DFT results

With r2SCAN meta-GGA, we obtain for GaInZn4O7 [No. 194] (absolute temperature 600 K) a frequency below which phonons contribute 50% of κL of 83 1/cm and a frequency below which phonons contribute 90% of κL of 177 1/cm.
Calculations on an isolated sheet of InYI6 [No. 5] (layer count 1) with rVV10 yield a cleaving energy of 0.25 J/m².
With DFT (PBEsol), we obtain for Fe2Ba3GeO9 [No. 164] (remark: doubtful) a DOS within ~0.4 eV of EF of 0.204 states/eV per atom.
With r2SCAN + spin-orbit coupling, we obtain for Fe2P-type dimanganese phosphide [No. 189] a MAE density of 0.20 MJ/m³, a magnetic anisotropy ΔE of 0.023 meV per magnetic atom, a μ₀H_a of 0.39 T, a magnetic hardness parameter κ of 0.39, a theoretical (BH)_max of 279 kJ/m³ and a spin-only saturation magnetization μ₀M_s of 1.28 T.
With r2SCAN+U+rVV10, we obtain for MnMgCl4 [No. 166] a saturation magnetisation μ_0M_s of 0.43 T.
Calculations on the point defect V_Se in MoW2Te2Se4 [No. 187] (Wyck. 2h, x/a = 1/3, y/b = 2/3, z/c = 0.25) with r2SCAN+rVV10 with HSE06 band edges yield an emission linewidth at 300 K for hole capture by the -1 charge state of 0.17 eV.
With r2SCAN meta-GGA, we obtain for Cu2RhLa [No. 59] an electron occupation of the 3d subshell per copper atom of 9.7 and a centroid of the occupied Cu 3d PDOS (EF = 0) of -2.95 eV.
Calculations on GaInMg5 [No. 15] with r2SCAN meta-GGA yield a N(EF) of 0.33 per eV per atom.
With r2SCANh, we obtain for Ga7YLa24O48 [No. 8] a computed bandgap energy of 5.19 eV.
Calculations on CaHf2Ir3 [P4/mmm] with r2SCAN meta-GGA yield an electron occupation of the 5d subshell per hafnium atom of 3.0, a centroid of the occupied Hf 5d PDOS (EF = 0) of -3.75 eV, an electron occupation of the 5d subshell per iridium atom of 8.1 and a centroid of the occupied Ir 5d PDOS (EF = 0) of -3.16 eV.
With DFT (PBEsol), we obtain for LaEr2Al [P4/mmm] (on the lattice of LaEr2In) a mean nearest-neighbour (NN) spacing of 3.249 angstrom and an average distance from the Al site to its 12 nearest neighbors of 3.286 angstrom.
Calculations on the point defect N_O in MgCa2O3 [No. 164] (2d position, fractional coordinates 1/3, 2/3, 0.85) with r2SCAN with HSE06 band edges yield an ε(+/2+) − Ev of 0.88 eV, an Ec − ε(+/2+) of 4.85 eV, an ε(0/+) − Ev of 1.22 eV and an Ec − ε(0/+) of 4.51 eV.